Formula, Symmetry, Theory, Hole Fröhlich mass [m0], Electron Fröhlich mass [m0]
InGeTe3, P-31m, r2SCAN, 0.56, 0.40
ordered Mg0.25Zn0.75S, I-42m, r2SCAN, 0.91, 0.22